Computed values

formula, theory, remark, result, experiment
"CuAlTe2(110)/trigonal SiO2(10-11), coincidence cell 2", r2SCAN+rVV10 with HSE06 band edges, -, barrier height for holes going from the film to the substrate 3.31 eV; barrier height for electrons going from the substrate to the film -2.44 eV, -
"AlInAs2(112) [zincblende (110)]/MgAl2O4(100), coincidence cell 4", r2SCAN+rVV10 with HSE06 band edges, -, barrier height for holes going from the film to the substrate 2.86 eV; barrier height for electrons going from the substrate to the film -3.01 eV, -
Hf2N2S(0001)/rhombohedral MoS2(0001), r2SCAN+rVV10 with HSE06 band edges, -, barrier height for holes going from the film to the substrate -0.21 eV; barrier height for electrons going from the substrate to the film 0.13 eV, -
Pnma Ca2GeO4(010) on Pcca BiGaO3(001), r2SCAN+rVV10 with HSE06 band edges, -, barrier height for holes going from the film to the substrate -1.14 eV; barrier height for electrons going from the substrate to the film 1.37 eV, -
GeSb2Te4(0001)/hexagonal CdSe(10-10), r2SCAN+rVV10 with HSE06 band edges, -, barrier height for holes going from the film to the substrate 0.944 eV, -
"ZnTe(100)/cubic CdSe(100), coincidence cell 3", r2SCAN+rVV10 with dielectric-dependent hybrid r2SCAN band edges, -, barrier height for holes going from the film to the substrate 0.92 eV, the interface of ZnTe with CdSe: valence band offset = 0.64 eV (in size)
P4/nmm LaOF(101) on Pnma SnSe(100), r2SCAN+rVV10 with HSE06 band edges, -, barrier height for holes going from the film to the substrate -2.90 eV; barrier height for electrons going from the substrate to the film 2.51 eV, -
Bi2Te3(0001)/AlSb(111)B, r2SCAN+rVV10 with HSE06 band edges, -, barrier height for holes going from the film to the substrate 0.0300 eV; barrier height for electrons going from the substrate to the film -1.26 eV, -
R-3m YOF(0001) on I-42d CdSiAs2(110), r2SCAN+rVV10 with HSE06 band edges, -, barrier height for holes going from the film to the substrate -2.94 eV; barrier height for electrons going from the substrate to the film 2.26 eV, -
Cu2CdGeS4(010)/CaZn2As2(10-11), r2SCAN+rVV10 with HSE06 band edges, -, barrier height for holes going from the film to the substrate -1.68 eV; barrier height for electrons going from the substrate to the film -1.19 eV, -
"MgGeAs2(100)/Ge(100), coincidence cell 2", r2SCAN+rVV10 with dielectric-dependent hybrid r2SCAN band edges, this method missed its lab check, barrier height for holes going from the film to the substrate -0.50 eV; barrier height for electrons going from the substrate to the film 0.57 eV, -
Cs2HgO2(001)/RbIO3(11-20), r2SCAN+rVV10 with HSE06 band edges, -, barrier height for holes going from the film to the substrate 2.84 eV; barrier height for electrons going from the substrate to the film 2.66 eV, -